DFT results

| Formula | Space group | Method | Result |
|---|---|---|---|
| tetragonal GaCrRuO$_6$ | P4$_2$nm, no. 102 | r2SCAN+U | electron effective mass in the ab plane 3.5 m₀; c-axis electron effective mass 3.9 m₀ |
| orthorhombic Sr$_2$CuF$_6$ | Pba2, no. 32 | r2SCAN meta-GGA | electron effective mass along a 29 m₀; electron effective mass along b 36 m₀ |
| CsCu3O2 | P-3m1 | r2SCAN meta-GGA | electron effective mass in the ab plane 0.94 m₀; c-axis electron effective mass 3.8 m₀ |
| triclinic C$_6$H$_{12}$Li$_2$O$_{12}$S$_2$ | P-1, no. 2 | r2SCAN+rVV10 | m$_e$* at 6° from b 6.3 m₀; conduction-band effective mass at 7° from [10−1] 13 m₀ |
| tetragonal yttrium oxyiodide (YOI) | P4/nmm, no. 129 | r2SCAN+rVV10 | electron effective mass in the ab plane 2.4 m₀; c-axis electron effective mass 1.1 m₀ |
| tetragonal Rb$_2$BaU$_2$O$_7$ | I4/mmm, no. 139 | r2SCAN+U | electron effective mass in the ab plane 2.8 m₀ |
| Cs5IBr4 | I4/mmm | r2SCAN+rVV10 | electron effective mass in the ab plane 0.39 m₀; c-axis electron effective mass 0.41 m₀ |
| monoclinic Cs$_2$AlBSe$_4$ | C2, no. 5 | r2SCAN+rVV10 | electron effective mass at 6° from the normal to the ab plane 0.49 m₀; electron effective mass m$_e$* at 6° from a 0.91 m₀; electron effective mass along b 3.2 m₀ |
| monoclinic Cs$_2$PdH$_4$F$_{10}$ | P2$_1$/c, no. 14 | r2SCAN meta-GGA | c-axis electron effective mass 3.3 m₀; electron effective mass along b 4.8 m₀ |
| Rb4Y3PuO8 | R-3m | r2SCAN meta-GGA | electron effective mass in the ab plane 0.58 m₀; c-axis electron effective mass 0.69 m₀ |
| K2PbSnBr6 | R3 | r2SCAN+rVV10 | electron effective mass in the ab plane 0.93 m₀; c-axis electron effective mass 0.64 m₀ |
| triclinic HgAuF$_5$ | P-1, no. 2 | r2SCAN+rVV10 | effective mass of conduction electrons along a direction inclined 9° to the reciprocal lattice vector a* 0.33 m₀; conduction-band effective mass at 8° from [011] 0.49 m₀; conduction-band effective mass at 5° from [01−1] 0.76 m₀ |